First-principles data

Q: What does r2SCAN give for orthorhombic Ga₂ZnPt in Cmcm, #63?
A: The reflectance (450 nm) is 56 %, the reflectance (550 nm) is 56 %, the reflectance (633 nm) is 56 % and the reflectance (650 nm) is 57 %.

Task: estimate the r2SCAN result for tetragonal CuPt₆W in P4/mmm, #123.
Answer: unscreened plasma energy of free electrons 3.63 eV, least unscreened plasma energy over polarisations 3.37 eV, sunlight absorbed by an opaque piece 32 %, daylight through a 10 nm film 7 %, width of hyperbolic range 0.00 eV and mean interband ε2 from 800 to 2500 nm 56

Q: What does r2SCAN give for cubic Zr₃LuN₄ in Pm3̄m, #221?
A: The net moment is 0.00 μB per atom.

Task: estimate the r2SCAN result for cubic AlZn₂Mg₃ in Fd3̄m, #227.
Answer: states at the Fermi level per eV per atom of its element (Zn 3d) 0.008 and states at the Fermi level per eV per atom of its element (Al 3p) 0.29

Q: What does PBEsol give for trigonal AlYSi₂ in P3̄m1, #164?
A: The lowest optical phonon at the zone centre (negative if imaginary) is 98.23 cm⁻¹, the resistivity from phonons at 300 K (in the basal plane) is 18.07 μΩ cm, the resistivity from phonons at 300 K (along c) is 71.24 μΩ cm, the electron-phonon coupling constant λ is 0.341 and the electrons' mean free path at 300 K is 9.824 nm.

Q: What does r2SCAN give for Sr3Nb2O7 in Cmcm?
A: The density is 5.55 g/cm³, the energy above competing phases is 11 meV/atom, the cohesive energy is 6.25 eV/atom and the states at Fermi level is 0.22 per eV per atom.

Q: What does r2SCAN+U give for monoclinic PtCoSr₃O₆ in C2/c, #15?
A: The Curie Weiss temperature is -1.7 K.

Task: estimate the r2SCAN+rVV10, quasi-harmonic to first order result for Ti2InN in P63/mmc.
Answer: mean linear thermal expansion at 300 K by r2SCAN 8.7 10⁻⁶/K, mean linear thermal expansion from 300 to 1000 K by r2SCAN 10.0 10⁻⁶/K, mean Grüneisen parameter at 300 K by r2SCAN 1.60 and thermal pressure coefficient at 300 K by r2SCAN 3.91 MPa/K